LaIr2Ga2 (I4/mmm, tetragonal), (0 0 1)-oriented surface, terminated by half a layer of La, with Ga beneath | r²SCAN | workfunction 2.54 eV
Pd5Au4Al4 (I4/m, tetragonal) | r²SCAN | dNN(Pd–Al) 2.52 Å | dNN(Au–Al) 2.62 Å